{"formula": "triclinic Br2O3", "sg": "No. 2", "xc": "r2SCAN+rVV10", "volume of the unit cell (Z = 2) [Å³]": 186.7}
{"formula": "orthorhombic RbSr3Cu11AuO16", "sg": "No. 44", "xc": "r2SCANh", "volume of the unit cell [Å³]": 897.3, "number of atoms in the cell": 64}
{"formula": "β-InSe", "sg": "P63/mmc", "xc": "PET-OMat-S+D3(BJ) (machine-learned potential)", "volume of the unit cell [Å³]": 236.3, "number of formula units Z": 4, "volume per atom [Å³]": 29.53}
{"formula": "monoclinic Ac2Lu2Te3S3", "sg": "No. 8", "xc": "DFT-PBEsol", "volume of the unit cell [Å³]": 566.3, "number of atoms in the cell": 20}
{"formula": "rhombohedral ZnScSe2", "sg": "No. 166", "xc": "DFT (LDA)", "volume of the unit cell (hexagonal axes, Z = 3) [Å³]": 228.2}
{"formula": "chalcopyrite MgSiP2", "xc": "PET-OMAD-S (machine-learned potential)", "volume of the unit cell (Z = 4) [Å³]": 331.4, "volume per atom [Å³]": 20.71}
{"formula": "tetragonal In2AsBi", "sg": "No. 122", "xc": "HISS", "volume of the unit cell (16 atoms) [Å³]": 517.2}
{"formula": "SrBPO5", "sg": "P3121", "xc": "DFT-r2SCAN", "volume of the unit cell (Z = 3) [Å³]": 278.2}